{"formula": "RaPtCm2O5", "sg": "P4/mbm", "xc": "DFT (r2SCAN)", "avg. Bader vol. (Ra) [Å^3]": 25.1, "avg. Bader vol. (Pt) [Å^3]": 18.4, "mean atomic basin volume of curium from Bader analysis [Å^3]": 16.2, "avg. Bader vol. (O) [Å^3]": 12.1}
{"formula": "Rb3U2O7", "sg": "Cmcm", "xc": "r2SCAN+U", "saturation magnetic polarisation J_s [T]": 0.054}
{"formula": "Ca2GeSe3", "sg": "Immm", "case": "holes", "xc": "r2SCAN + spin-orbit coupling", "thermoelectric power at 600 K and a carrier density of 1e+18 cm⁻³ [uV/K]": 700, "thermoelectric power at 600 K and a carrier density of 1e+19 cm⁻³ [uV/K]": 502, "thermoelectric power at 600 K and a carrier density of 1e+20 cm⁻³ [uV/K]": 303, "thermoelectric power at 600 K and a carrier density of 1e+21 cm⁻³ [uV/K]": 97}
{"formula": "Sr2Pd3ZnAl4", "sg": "P-4m2", "xc": "DFT (r2SCAN)", "unscreened Drude plasma energy [eV]": 4.88, "smallest principal value of unscreened ħω_p [eV]": 3.65, "energy of the lowest plasmon mode [eV]": 11.88, "−Re(ε)/Im(ε) at a wavelength of 633 nm": 1.0, "total solar absorptance of an opaque surface [%]": 27, "daylight transmittance of a 10 nm film [%]": 35}
{"formula": "SrBiO2Br", "sg": "Cmcm", "case": "lithium-on-strontium substitution", "xc": "r2SCAN with HSE06 band edges", "remark": "further charges may be stable", "(+1/−1) CTL above the VBM [eV]": 0.21, "(+1/−1) CTL below the CBM [eV]": 4.05}
{"formula": "Sb3Pd deposited on amorphous HfSiO4", "xc": "DFT (r2SCAN)", "remark": "a learned potential made the glass; this method failed a lab check: effective work function on HfO₂", "EWF [eV]": 4.61}
{"formula": "Ba3Cu2Sb4", "sg": "C2/m", "xc": "r2SCAN+rVV10", "400–700 nm absorption cross section per volume of a sphere in water in the small-particle limit [μm²/μm³]": 17, "700–1350 nm absorption cross section per volume of a sphere in water in the small-particle limit [μm²/μm³]": 4.4}
{"formula": "BaMnWO6", "sg": "P312", "case": "[11-20] axis strained uniaxially by -2%", "xc": "HSEsol", "magnetization M [μB/atom]": 0.33}
{"formula": "hexagonal WC (10-11) on a wurtz-stannite Cu2ZnSiS4 (010) substrate", "xc": "r2SCAN+rVV10 with HSE06 band edges", "remark": "this method failed a lab check: a barrier's change between two metals on one substrate", "n-SBH [eV]": 1.39, "p-SBH [eV]": 1.31}
{"formula": "MgSiAsP", "sg": "I212121", "case": "O on P's site", "xc": "r2SCAN with HSE06 band edges", "(+1/0) CTL above the VBM [eV]": 0.96, "(+1/0) CTL below the CBM [eV]": 0.93, "(0/−1) CTL above the VBM [eV]": 1.20, "(0/−1) CTL below the CBM [eV]": 0.69}
{"formula": "La8GeAs3Te4", "sg": "R-3m", "xc": "r2SCAN+rVV10", "bulk modulus K [GPa]": 64}
{"formula": "Ca3RhPd2", "sg": "Cmmm", "xc": "DFT (r2SCAN)", "V/N [Å^3/atom]": 20.8}